| crystal | symmetry | functional | result |
|---|---|---|---|
| NiPt₂S₆ | P3̄1m | r2SCAN+rVV10 | unit cell volume 164.0 Å³; number of formula units Z 1; volume per atom 18.22 Å³ |
| AgF₈H₂Sn | P1̄ | r2SCAN+rVV10 | volume of the unit cell 143.2 Å³; number of formula units Z 1; volume per atom 11.93 Å³ |